Calculated properties

With HSE06, we obtain for As$_{4}$Cd$_{2}$Si in #62 a computed least direct gap of 1.15 eV and a computed band gap with spin-orbit coupling of 0.77 eV.
Calculations on Cu$_{2}$HgS$_{2}$Se$_{2}$Si in #42 with r2SCAN yield a bulk modulus of 71 GPa.
Calculations on VFeRuSi in F-43m with r2SCAN yield a log moment slope with log volume of 3.09 and a hydrostatic bulk modulus of 226 GPa.
With PBEsol, we obtain for AuCa$_{2}$IO$_{2}$ in #166 a lowest optical phonon at the zone centre (negative if imaginary) of 57.19 cm⁻¹, a mean electronic relative permittivity of 4.779, a long-wavelength refractive index (mean over directions) of 2.186 and a birefringence (extraordinary less ordinary index) of -0.023.